Computed values

[r²SCAN] Ba2 O6 Sn1 Ti1 in Fm-3m: enthalpy of formation = -2.94 eV/atom
[r2SCAN+U] Ca2MnVO7 in Cm: antiferromagnetic ordering temperature = 2.6 K, mean-field ordering temperature = 5.4 K, Curie-Weiss temperature θCW = -2.3 K, magnon band width = 1.8 meV, maximum spin-wave velocity = 0.82 km/s, lowest spin-wave speed c_min = 0.14 km/s